Zr3O3N2 (P-1) by r2SCAN, harmonic, at constant volume → CV(298 K) from r2SCAN harmonic phonons 150.4 J/(mol K)
GaCrGeO6 (P4_2nm, #102) by r2SCAN+U → heat capacity at constant volume (50 K) 11.7 J/(mol K), heat capacity at constant volume (100 K) 48.6 J/(mol K), heat capacity at constant volume (200 K) 118.8 J/(mol K), heat capacity at constant volume (298 K) 160.2 J/(mol K), heat capacity at constant volume (600 K) 204.3 J/(mol K), heat capacity at constant volume (1000 K) 216.9 J/(mol K)
delta-HfN by r2SCAN, harmonic, at constant volume → CV(298 K) from r2SCAN harmonic phonons 39.8 J/(mol K) [lab value: heat capacity = 39.4 J/(mol K) (298.15 K)]
rhombohedral CuFeO2 by harmonic phonons in HSE06 (as a correction to r2SCAN's, with PBEsol+U's Born charges) → HSE06 vibrational entropy S_vib at 298 K 86.4 J/(mol K), isochoric phonon heat capacity at 298 K (harmonic, HSE06 hybrid functional) 78.8 J/(mol K), HSE06 ratio of the top to the bottom of the first phonon gap (1 if gapless) 1.09, frequency of the most unstable phonon mode in HSE06 (negative, or 0 if all modes are stable) 0 1/cm, HSE06 mean phonon frequency ⟨ω⟩ 328 1/cm, HSE06 zero-point energy 61.0 meV atom⁻¹ [lab value: standard entropy = 88.9 J/(mol K) (298 K), heat capacity = 19.13 cal/(mol K) (298 K)]
LaMg2Ge2 (P4/mmm, #123) by DFT-r2SCAN → energy above hull (E_hull) 16 meV atom⁻¹, cohesive energy per atom 3.65 eV per atom, density of states at the Fermi energy 0.32 per eV per atom, bare electronic specific heat coefficient γ 3.75 mJ/(mol K²), D_calc 4.92 g/cm3
VSe2 (Cmce, #64), freestanding sheet, 4 layers by PBEsol+DMFT → γel 16.512 mJ/(mol K²)
SrMg5As4 (P-3m1, #164) by DFT-PBEsol → min. optical phonon freq. at Γ (imag. as negative) 63.36 1/cm, linear CTE α_avg (300 K) 15.41 10⁻⁶/K, Grüneisen γ(300 K) 1.461, CP(T = 300 K) 237.4 J/(mol K), entropy at 298.15 K 328.7 J/(mol K)
WCoRh7 (Fmm2, #42) by PBEsol+DMFT → γel 32.760 mJ/(mol K²)
CaMgPt (Pnma) by DFT-r2SCAN → 50 K vibrational entropy 13.8 J/(mol K), 100 K vibrational entropy 39.3 J/(mol K), 200 K vibrational entropy 80.1 J/(mol K), 298 K vibrational entropy 107.4 J/(mol K), 600 K vibrational entropy 158.1 J/(mol K), 1000 K vibrational entropy 196.2 J/(mol K)
Lu2Ni9Al (Cmmm, #65) by PBEsol+DMFT at 600 K with a fixed double counting → minimum of the magnetic-ion character at the VBM and at the CBM (DMFT, 0 if gapless or if the gap is set by a wide band) 0.00 %, electronic heat capacity coefficient by DMFT 38 mJ/(mol K²)
MnFeAl (Pnma, #62) by DFT-r2SCAN → energy above hull (E_hull) 69 meV atom⁻¹, cohesive energy per atom 3.99 eV per atom, density of states at the Fermi energy 0.37 per eV per atom, bare electronic specific heat coefficient γ 2.64 mJ/(mol K²), D_calc 5.87 g/cm3
V12RuGe3 (Pmmm, #47) by DFT-r2SCAN → energy above hull (E_hull) 10 meV atom⁻¹, cohesive energy per atom 4.99 eV per atom, density of states at the Fermi energy 0.91 per eV per atom, bare electronic specific heat coefficient γ 34.2 mJ/(mol K²), D_calc 7.27 g/cm3
Ti5WRu6 (Immm) by DFT-r2SCAN → energy above hull (E_hull) 53 meV atom⁻¹, cohesive energy per atom 6.42 eV per atom, density of states at the Fermi energy 0.42 per eV per atom, bare electronic specific heat coefficient γ 11.8 mJ/(mol K²), D_calc 9.85 g/cm3, SOC-corrected formation energy -0.650 eV per atom
Ba3TaP4 (Pnma, #62) by r2SCAN+rVV10 → energy above hull (E_hull) 47 meV atom⁻¹, cohesive energy per atom 4.80 eV per atom, density of states at the Fermi energy 0.12 per eV per atom, bare electronic specific heat coefficient γ 2.24 mJ/(mol K²), D_calc 5.16 g/cm3, SOC-corrected formation energy -1.148 eV per atom
VBiO3 (Pm-3m, #221) by PBEsol+DMFT (remark: not the ground state) → γel 47.160 mJ/(mol K²)
Sc2V2O7(010) surface (C2/m, #12), 4.4 Å film by PBEsol+DMFT → γel 106.34 mJ/(mol K²)